hybrid DFT (HSE06) predicts that the (112) surface of Ni2P2Se3S3 (space group P1) (ending in S (out of PS) over Se, Ni, P (out of PS) and S, from the bulk band edges) has a surface electron affinity of 3.73 eV.
hybrid DFT (HSE06) predicts that the (001) facet of tetragonal B2AsP (space group I-42d, tetragonal) (half a layer of B termination above AsP, from the bulk band edges) has a surface electron affinity of 3.40 eV.